Simulation summary

r2SCAN meta-GGA predicts that perovskite KTO has an EFG V$_{zz}$ (K) of 0.00 ×10²¹ V/m², an EFG V$_{zz}$ (Ta) of 0.00 ×10²¹ V/m², an EFG V$_{zz}$ (O) of 2.53 ×10²¹ V/m², an EFG asymmetry (O) of 0.00, a modulus of the oxygen nuclear quadrupole coupling e²Qq/h of 1.56 MHz and a highest pure quadrupole resonance frequency of oxygen of 0.469 MHz. HSE06 hybrid DFT gives Ag$_2$F$_8$InPb [P-1] a calculated E$_{gap}$ of 0.4 eV. r2SCAN+rVV10 and r2SCAN gives As$_2$S$_2$Se [P2$_1$/c] an electron Fröhlich parameter α$_e$ of 0.691, a binding energy of the electron polaron of 18 meV, an electron effective mass including polaronic renormalisation of 0.66 m₀, a hole–LO-phonon Fröhlich coupling α$_h$ of 0.733, a hole polaron binding energy of 19 meV and a hole effective mass including the polaron correction of 0.81 m₀. r2SCAN meta-GGA gives GdCuO3 [R-3c] a magnetization M of 0.0 μB per atom. r2SCAN with HSE06 band edges gives v$_{Hf}$ in half-Heusler hafnium nickel tin (in the growth environment that most promotes this defect) (remark: further charges may be stable) an E$_{form}$ at the VBM (q = 0) of 3.23 eV, an E$_{form}$ at the VBM (q = -1) of 3.30 eV and an E$_{form}$ at the VBM (q = -2) of 3.73 eV. PET-MAD-S 1.6 (machine-learned potential) gives Au$_{Cu}^{0}$ in Au$_6$Cu$_2$Ga [C2/m] (pure-element reservoirs, 36-atom supercell) a formation enthalpy of 0.2 eV. HSE06 hybrid DFT gives FrHgCmSe$_3$ [Cmcm] a calculated E$_{gap}$ of 2.2 eV. r2SCAN meta-GGA predicts that BNiW [Pnma] has an imaginary part of the dielectric constant due to interband transitions at 0.5 eV of 55, an imaginary part of the dielectric constant due to interband transitions at 0.75 eV of 35, an imaginary part of the dielectric constant due to interband transitions at 1 eV of 23, an imaginary part of the dielectric constant due to interband transitions at 1.25 eV of 26, an imaginary part of the dielectric constant due to interband transitions at 1.5 eV of 29 and an imaginary part of the dielectric constant due to interband transitions at 2 eV of 28. r2SCAN+rVV10 predicts that In$_7$As$_{23}$S$_{70}$ glass (remark: a learned potential made the glass) has a harmonic specific heat at 100 K of 0.291 kJ/(kg K), a harmonic specific heat at 150 K of 0.372 kJ/(kg K), a harmonic specific heat at 200 K of 0.421 kJ/(kg K), a harmonic specific heat at 250 K of 0.451 kJ/(kg K), a harmonic specific heat at 300 K of 0.470 kJ/(kg K) and a harmonic specific heat at 400 K of 0.491 kJ/(kg K). r2SCAN+rVV10 gives Hg$_3$STe$_2$ [Cmc2$_1$] a 5d-projected electron count per Hg site in the occupied bands of 10, an E$_F$-referenced center of mass of the occupied Hg 5d partial DOS of -6.91 eV, a 5s-projected electron count per Te site in the occupied bands of 1.9, an E$_F$-referenced center of mass of the occupied Te 5s partial DOS of -11.21 eV, a 5p-projected electron count per Te site in the occupied bands of 4.8 and an E$_F$-referenced center of mass of the occupied Te 5p partial DOS of -2.32 eV. r2SCAN meta-GGA predicts that Ag$_4$MgY [C2/m] has a partial DOS of Y 4d states at E$_F$ per eV and Y atom of 1.02 and a partial DOS of Ag 4d states at E$_F$ per eV and Ag atom of 0.035. r2SCAN meta-GGA gives GeO$_6$Sr$_2$Ti [P4/mmm] a K$_0$ of 190 GPa.